Computed values

[HSE06] Na₃Ti₂Si₂O₈(PO₄) (Cc): volume of the conventional unit cell = 969.6 Å³, number of formula units Z = 4, volume per atom = 12.12 Å³
[HSE06] AgAsF4 (P4/mmm): volume of the conventional unit cell = 79.59 Å³, number of atoms in the cell = 6
[MACE-MPA-0 (machine-learned potential)] ZnPb₅Se₆ (C2/m): volume of the conventional unit cell = 681.1 Å³, number of formula units Z = 2, volume per atom = 28.38 Å³
[PBEsol] mercury indium selenide (HgIn₂Se₄) (C2): volume of the conventional unit cell (Z = 2) = 395.8 Å³, volume per atom = 28.27 Å³